Compound, Space group, Method, Result
L10 PdPt, P4/mmm, DFT-r2SCAN, volume of the conventional unit cell 30.09 Å³; number of formula units Z 1
lead metaniobate, "Amm2, orthorhombic", DFT-r2SCAN, volume of the conventional unit cell (18 atoms) 254.2 Å³; volume per atom 14.12 Å³
Y2CdGa3Ge, P21/m, DFT-r2SCAN, volume of the conventional unit cell (14 atoms) 293.0 Å³; volume per atom 20.93 Å³
aluminum phosphide, "P4_2/mnm, tetragonal", PET-OMat-S (machine-learned potential), volume of the conventional unit cell (Z = 4) 174.8 Å³
Ni8Si, "I4/mmm, tetragonal", DFT-r2SCAN, volume of the conventional unit cell (18 atoms) 188.5 Å³
ordered Mg0.5Cd0.25Zn0.25O, "P3m1, trigonal", PET-MAD-S 1.6 (machine-learned potential), volume of the conventional unit cell 102.8 Å³; number of atoms in the cell 8
Sr2PbTiO6, "P4/mmm, tetragonal", DFT-PBEsol, volume of the conventional unit cell 133.8 Å³; number of formula units Z 1
NaRhSSe, "R3m, rhombohedral", DFT (LDA), volume of the conventional unit cell (hexagonal axes) 222.2 Å³; number of formula units Z 3; volume per atom 18.51 Å³
Zn4BeS5, "I-4m2, tetragonal", DFT-r2SCAN, volume of the conventional unit cell (Z = 2) 370.0 Å³
Pd7Pt2In3, "Fmmm, orthorhombic", DFT-r2SCAN, volume of the conventional unit cell (Z = 4) 770.9 Å³
MgZrF6, Fm-3m, r²SCAN+rVV10, volume of the conventional unit cell 504.0 Å³; number of atoms in the cell 32
La2NiCoO6, "R-3, rhombohedral", DFT-r2SCAN, "volume of the conventional unit cell (hexagonal axes, 30 atoms) 340.2 Å³; volume per atom 11.34 Å³"
lead fluorosilicate, "R-3m, rhombohedral", r²SCAN+rVV10, "volume of the conventional unit cell (hexagonal axes, 24 atoms) 284.4 Å³"
Ca2AuZn6, "P-3m1, trigonal", DFT-HSE06, volume of the conventional unit cell 173.1 Å³; number of formula units Z 1; volume per atom 19.23 Å³
BaZr4Si2, "Aea2, orthorhombic", DFT-r2SCAN, volume of the conventional unit cell (Z = 20) 3718 Å³; volume per atom 26.56 Å³
BaSrFe4O8, "P-31m, trigonal", r²SCAN+U, volume of the conventional unit cell 208.5 Å³; number of formula units Z 1
ordered Mg0.25Zn0.75Te, "P-43m, cubic", DFT-r2SCAN, volume of the conventional unit cell 238.8 Å³; number of atoms in the cell 8
YScAl4, "F-43m, cubic", DFT-r2SCAN, volume of the conventional unit cell (Z = 4) 458.7 Å³
AlGeSi6, "R3, rhombohedral", DFT-r2SCAN, "volume of the conventional unit cell (hexagonal axes, 24 atoms) 458.4 Å³; volume per atom 19.10 Å³"
Na6LiCuS4, C2/m, DFT-PBE, volume of the conventional unit cell (24 atoms) 555.3 Å³
Na2InGaTe4, Fmm2, DFT-HSE06, volume of the conventional unit cell 1160 Å³; number of formula units Z 4; volume per atom 36.25 Å³
NaMnCrF6, "R3, rhombohedral", DFT-PBE, "volume of the conventional unit cell (hexagonal axes, Z = 3) 371.2 Å³; volume per atom 13.75 Å³"
PbSn5S6, "C2/m, monoclinic", PET-OMAD-S (machine-learned potential), volume of the conventional unit cell 575.0 Å³; number of formula units Z 2
Sc4SnO8, "C2/m, monoclinic", SevenNet-l3i5 (machine-learned potential), volume of the conventional unit cell (26 atoms) 342.6 Å³; volume per atom 13.18 Å³